Calculations on La$_{4}$Ni$_{3}$Pd (Pmm2, no. 25) with r²SCAN yield a principal EFG component V$_{zz}$ at the Pd site of 7.48 ×10²¹ V/m², an EFG asymmetry (Pd) of 0.18, a modulus of the palladium nuclear quadrupole coupling e²Qq/h of 119 MHz and a highest NQR transition frequency for Pd of 35.6 MHz.

With r2SCAN+U, we obtain for Ag$_{4}$Ni$_{2}$F$_{9}$ (C2/c, no. 15) a principal EFG component V$_{zz}$ at the Ni site of 0.52 ×10²¹ V/m², an EFG asymmetry (Ni) of 0.46, a modulus of the nickel nuclear quadrupole coupling e²Qq/h of 2.05 MHz and a highest NQR transition frequency for Ni of 1.06 MHz.

With r²SCAN, we obtain for MgTa2Ir2 (P4/mbm) a principal EFG component V$_{zz}$ at the Mg site of 0.75 ×10²¹ V/m², an EFG asymmetry (Mg) of 0.00, a modulus of the magnesium nuclear quadrupole coupling e²Qq/h of 3.60 MHz, a highest NQR transition frequency for Mg of 1.08 MHz, a principal EFG component V$_{zz}$ at the Ta site of 27.4 ×10²¹ V/m² and an EFG asymmetry (Ta) of 0.22.

With r²SCAN, we obtain for La$_{2}$YAg$_{3}$ (P4/mmm, no. 123) a principal EFG component V$_{zz}$ at the La site of -3.93 ×10²¹ V/m², an EFG asymmetry (La) of 0.00, a modulus of the lanthanum nuclear quadrupole coupling e²Qq/h of 19.6 MHz, a highest NQR transition frequency for La of 4.19 MHz, a principal EFG component V$_{zz}$ at the Y site of 2.99 ×10²¹ V/m² and an EFG asymmetry (Y) of 0.00.

Calculations on BaSe$_{3}$ (P$\bar{4}$2$_{1}$m, no. 113) with r2SCAN+rVV10 yield a principal EFG component V$_{zz}$ at the Ba site of -2.08 ×10²¹ V/m², an EFG asymmetry (Ba) of 0.00, a modulus of the barium nuclear quadrupole coupling e²Qq/h of 11.9 MHz and a highest NQR transition frequency for Ba of 5.93 MHz.

With r²SCAN, we obtain for Zr$_{6}$RuPt (I4/mmm, no. 139) a principal EFG component V$_{zz}$ at the Ru site of -7.70 ×10²¹ V/m², an EFG asymmetry (Ru) of 0.00, a modulus of the ruthenium nuclear quadrupole coupling e²Qq/h of 85.7 MHz and a highest NQR transition frequency for Ru of 25.7 MHz.

With r²SCAN, we obtain for La2ZnSn2 (C2/m) a principal EFG component V$_{zz}$ at the Zn site of -0.76 ×10²¹ V/m², an EFG asymmetry (Zn) of 0.91, a modulus of the zinc nuclear quadrupole coupling e²Qq/h of 2.24 MHz and a highest NQR transition frequency for Zn of 0.600 MHz.

Calculations on Sr$_{2}$MgIn$_{7}$ (P$\bar{4}$m2, no. 115) with r²SCAN yield a principal EFG component V$_{zz}$ at the Sr site of 1.87 ×10²¹ V/m², an EFG asymmetry (Sr) of 0.81, a modulus of the strontium nuclear quadrupole coupling e²Qq/h of 13.8 MHz, a highest NQR transition frequency for Sr of 2.17 MHz, a principal EFG component V$_{zz}$ at the Mg site of -1.16 ×10²¹ V/m² and an EFG asymmetry (Mg) of 0.00.

Calculations on Hf4Ru7Si6 (Im-3m) with r²SCAN yield a principal EFG component V$_{zz}$ at the Hf site of 39.3 ×10²¹ V/m², an EFG asymmetry (Hf) of 0.00, a modulus of the hafnium nuclear quadrupole coupling e²Qq/h of 3201 MHz, a highest NQR transition frequency for Hf of 686 MHz, a principal EFG component V$_{zz}$ at the Si site of -0.25 ×10²¹ V/m² and an EFG asymmetry (Si) of 0.00.

With r²SCAN, we obtain for PaZrN$_{3}$ (C2/m, no. 12) a principal EFG component V$_{zz}$ at the Pa site of 51.7 ×10²¹ V/m², an EFG asymmetry (Pa) of 0.16, a principal EFG component V$_{zz}$ at the Zr site of 9.78 ×10²¹ V/m², an EFG asymmetry (Zr) of 0.43, a modulus of the zirconium nuclear quadrupole coupling e²Qq/h of 41.6 MHz and a highest NQR transition frequency for Zr of 12.1 MHz.

Calculations on ordered Sc$_{3}$GeTe$_{1.5}$Se$_{0.5}$ (C2/m, no. 12) with r²SCAN yield a principal EFG component V$_{zz}$ at the Ge site of 0.63 ×10²¹ V/m², an EFG asymmetry (Ge) of 0.46, a modulus of the germanium nuclear quadrupole coupling e²Qq/h of 2.97 MHz, a highest NQR transition frequency for Ge of 0.486 MHz, a principal EFG component V$_{zz}$ at the Se site of -1.49 ×10²¹ V/m² and an EFG asymmetry (Se) of 0.40.

Calculations on C11H12N2S (P-1) with r2SCAN+rVV10 yield a principal EFG component V$_{zz}$ at the S site of -26.1 ×10²¹ V/m², an EFG asymmetry (S) of 0.66, a modulus of the sulfur nuclear quadrupole coupling e²Qq/h of 43.8 MHz and a highest NQR transition frequency for S of 23.4 MHz.

Calculations on Ba$_{2}$ScAlTe$_{5}$ (Cmc2$_{1}$, no. 36) with r2SCAN+rVV10 yield a principal EFG component V$_{zz}$ at the Sc site of 0.93 ×10²¹ V/m², an EFG asymmetry (Sc) of 0.94, a modulus of the scandium nuclear quadrupole coupling e²Qq/h of 4.93 MHz, a highest NQR transition frequency for Sc of 0.956 MHz, a principal EFG component V$_{zz}$ at the Al site of -1.22 ×10²¹ V/m² and an EFG asymmetry (Al) of 0.56.

With r²SCAN, we obtain for CaCu$_{2}$Zn$_{2}$ (I4/mmm, no. 139) a principal EFG component V$_{zz}$ at the Ca site of 1.81 ×10²¹ V/m², an EFG asymmetry (Ca) of 0.00, a modulus of the calcium nuclear quadrupole coupling e²Qq/h of 1.78 MHz, a highest NQR transition frequency for Ca of 0.382 MHz, a principal EFG component V$_{zz}$ at the Cu site of -2.09 ×10²¹ V/m² and an EFG asymmetry (Cu) of 0.00.

Calculations on La2ScIn3 (P4/mmm) with r²SCAN yield a principal EFG component V$_{zz}$ at the La site of -4.93 ×10²¹ V/m², an EFG asymmetry (La) of 0.00, a modulus of the lanthanum nuclear quadrupole coupling e²Qq/h of 24.6 MHz, a highest NQR transition frequency for La of 5.26 MHz, a principal EFG component V$_{zz}$ at the Sc site of 0.84 ×10²¹ V/m² and an EFG asymmetry (Sc) of 0.00.

With r2SCAN+rVV10, we obtain for SrYAgCl$_{6}$ (P$\bar{3}$1c, no. 163) a principal EFG component V$_{zz}$ at the Ag site of 0.32 ×10²¹ V/m², an EFG asymmetry (Ag) of 0.00, a principal EFG component V$_{zz}$ at the Sr site of 0.166 ×10²¹ V/m², an EFG asymmetry (Sr) of 0.00, a modulus of the strontium nuclear quadrupole coupling e²Qq/h of 1.22 MHz and a highest NQR transition frequency for Sr of 0.204 MHz.